GGA-PBEsol predicts that BaIn2SnO6 in R3 has a unit-cell volume (hexagonal axes) of 421.1 Å³, a number of atoms in the cell of 30 and a volume per atom of 14.04 Å³.